Computed values

| formula | space group | theory | result |
|---|---|---|---|
| La3Ru2Sn3 | C2/m | r²SCAN | unit cell volume (Z = 2) 417.0 Å³; volume per atom 26.06 Å³ |
| Fe$_{9}$Mn$_{3}$Sn$_{8}$ | R$\bar{3}$m, rhombohedral | r²SCAN | unit cell volume (hexagonal axes) 2036 Å³; number of atoms in the cell 120 |
| Zn₂CsAs₂ | I4/mmm | PBEsol | unit cell volume (Z = 2) 246.2 Å³; volume per atom 24.62 Å³ |
| Cu3AgBe4 | P4/mmm | r²SCAN | unit cell volume (8 atoms) 82.80 Å³ |
| CaGaScZn | F$\bar{4}$3m, cubic | PET-OMat-S (machine-learned potential) | unit cell volume (Z = 4) 344.3 Å³ |
| BaCaHfZrO6 | Pmmm | SevenNet-l3i5 (machine-learned potential) | unit cell volume 146.1 Å³; number of formula units Z 1; volume per atom 14.61 Å³ |
| Li5RhO4 | C2/m | r²SCAN | unit cell volume 197.5 Å³; number of atoms in the cell 20 |
| BiLiO$_{3}$ | R3c, rhombohedral | MACE-MPA-0 (machine-learned potential) | unit cell volume (hexagonal axes) 363.3 Å³; number of atoms in the cell 30 |
| Hg$_{3}$PbS$_{5}$Zn | R3m, rhombohedral | r²SCAN | unit cell volume (hexagonal axes, 30 atoms) 785.9 Å³ |
| rock-salt CdS | Fm$\bar{3}$m, cubic | r²SCAN | unit cell volume (8 atoms) 162.7 Å³ |
| CuCoMn₂Sb₂ | I4̄2d | r²SCAN | unit cell volume 419.0 Å³; number of atoms in the cell 24 |
| Mo$_{2}$NbTa | Fm$\bar{3}$m, cubic | PBE | unit cell volume 268.7 Å³; number of formula units Z 4 |
| ordered GeS$_{0.5}$Te$_{0.5}$ | Pm, monoclinic | PBE | unit cell volume 106.2 Å³; number of atoms in the cell 4 |
| PSc$_{2}$Se | Pmmn, orthorhombic | HSE06 | unit cell volume 155.4 Å³; number of atoms in the cell 8 |
| AlPtZr$_{4}$ | I422, tetragonal | r²SCAN | unit cell volume 245.8 Å³; number of atoms in the cell 12; volume per atom 20.48 Å³ |
| double perovskite Sr2AlTaO6 | Fm-3m | OFR2 | unit cell volume (Z = 4) 471.1 Å³; volume per atom 11.78 Å³ |